{"compound": "Fe-Co-Ga compound FeCo3Ga2", "space_group": "P-3m1, No. 164", "method": "r²SCAN", "mean Bader charge (Fe) [e]": 0.36, "mean Bader charge (Co) [e]": -0.29, "mean Bader charge (Ga) [e]": 0.25}
{"compound": "strontium copper silicide (SrCuSi)", "space_group": "I4_1md, No. 109", "method": "HSE", "lowest optical phonon at the zone centre (negative if imaginary) [cm⁻¹]": 100.7}
{"compound": "BaCuZnP2", "space_group": "C2/m", "method": "r²SCAN", "interband ε2 (3 eV)": 9.0, "interband ε2 (5 eV)": 10}
{"compound": "Ru-Pt-Ag compound RuPt6Ag3", "space_group": "P3m1, No. 156", "method": "HSE12", "density of states within about 0.2 eV of the Fermi level [states/eV per atom]": 0.551}
{"compound": "cesium potassium sodium bromide (CsK2Na3Br6)", "space_group": "C2/m, No. 12", "method": "HSE", "calculated band gap [eV]": 5.35}
{"compound": "CsAg(NO3)F", "space_group": "P-6m2, No. 187", "method": "HSE", "calculated band gap [eV]": 3.68}
{"compound": "Cs10Si4Te3", "space_group": "R3m, No. 160", "method": "r²SCAN+rVV10", "volume [Å³/atom]": 46.1}
{"compound": "Os/a-HfO2 gate stack", "method": "r²SCAN with HSE06 band edges", "remark": "a learned potential made the glass; doubtful", "hole barrier [eV]": 3.468}